DFT results

formula & symmetry & case & functional & remark & energy of formation [eV] \\
\hline
Re$_2$Mo$_2$S$_7$Se & #6 & neutral vacancy on the Mo sublattice (V$_{Mo}$) (next to 5 S and 1 Se), 24-atom supercell, referenced to the pure elements & rVV10 & - & 3.7 \\
wurtz-kesterite SnZnLi$_2$S$_4$ & - & neutral vacancy on the S sublattice (V$_{S}$), under sulfur-rich conditions & r2SCAN & - & 2.0 \\
Al$_2$Sc$_6$N & #225 & neutral H interstitial defect (H$_{i}$), 36-atom supercell, referenced to the pure elements & MACE-MPA-0 (machine-learned potential) & - & -0.7 \\
Sn$_2$Cu$_4$Sc$_3$ & #157 & neutral vacancy on the Cu sublattice (V$_{Cu}$) (6-fold site), 27-atom supercell, referenced to the pure elements & HSE06 & doubtful: it includes the strain energy of another functional's geometry & 1.5 \\
InCu$_6$Si & #25 & neutral Si on the Cu site (Si$_{Cu}$) (site 4 of 4), 32-atom supercell, referenced to the pure elements & r2SCAN & - & 0.6 \\
SnMo$_3$S$_6$Se$_2$ & #156 & neutral Se on the Mo site (Se$_{Mo}$) (site 1 of 3), 36-atom supercell, referenced to the pure elements & SG4 & doubtful: it includes the strain energy of another functional's geometry & 4.7 \\
AuBa$_3$ & #63 & neutral vacancy on the Ba sublattice (V$_{Ba}$) (14-fold site), Au-rich case, periodic cell with 24 atoms & r2SCAN & - & 0.8 \\
Pb$_2$Li$_2$S$_3$ & #166 & neutral vacancy on the S sublattice (V$_{S}$), under sulfur-rich conditions & r2SCAN+rVV10 & - & 2.5 \\
Cu$_2$Ca$_2$Sr & #9 & neutral vacancy on the Ca sublattice (V$_{Ca}$) (3-fold site), 30-atom supercell, referenced to the pure elements & LDA & doubtful: it includes the strain energy of another functional's geometry & 1.9 \\
HfPbTl$_2$Se$_4$ & #15 & neutral Pb on the Tl site (Pb$_{Tl}$), 32-atom supercell, referenced to the pure elements & r2SCAN & - & 1.1 \\
Y2Nb2C3 & P-1 & neutral N interstitial, 35-atom cell, from the pure elements & r2SCAN & - & -2.7 \\
Hf11N12 & P-1 & neutral N vacancy, N-rich & r2SCAN & - & 3.8 \\
Nb$_2$ZrN$_3$ & #155 & neutral vacancy on the Zr sublattice (V$_{Zr}$), 48-atom supercell, referenced to the pure elements & r2SCAN+D3(BJ)-ATM+SOC & doubtful: it includes the strain energy of another functional's geometry & 3.0 \\
SrAgSi & P63/mmc & neutral Ag vacancy, 24-atom cell, from the pure elements & rev-vdW-DF2 & doubtful: it includes the strain energy of another functional's geometry & 1.4 \\
InGa5AlAs7 & R3m & neutral Ga vacancy (site 1 of 5), 42-atom cell, from the pure elements & r2SCAN & doubtful & 3.8 \\
MnAsSe$_4$ & - & neutral Se on the As site (Se$_{As}$) in a sheet, 36-atom supercell, referenced to the pure elements & LDA & doubtful: it includes the strain energy of another functional's geometry & 0.7 \\
Pd$_2$Ca$_2$Sr & #127 & neutral vacancy on the Ca sublattice (V$_{Ca}$), 30-atom supercell, referenced to the pure elements & r2SCAN & - & 2.2 \\
W$_3$TaS$_3$Se$_5$ & #8 & neutral vacancy on the Se sublattice (V$_{Se}$) (site 1 of 5), 24-atom supercell, referenced to the pure elements & PET-OMat-S (machine-learned potential) & doubtful: it includes the strain energy of another functional's geometry & 3.1 \\
TiRuRhZn & P4mm & neutral Ti-on-Ru antisite, 32-atom cell, from the pure elements & r2SCAN & - & 0.3 \\